Calculated properties

| formula | symmetry | theory | calculated band gap [eV] | experimental value |
|---|---|---|---|---|
| Ge3SiO8 | Cmmm | HSE | 4.40 | - |
| ZnS | Cmcm, orthorhombic | mBJ | 1.76 | ZnS (zincblende, F-43m): band gap 3.66 eV (300 K, direct) |
| TiNiIr2 | P4/mmm, tetragonal | r²SCAN | 0.00 | - |
| Na2Sc2RuO6 | C2/m, monoclinic | HSE | 2.29 | - |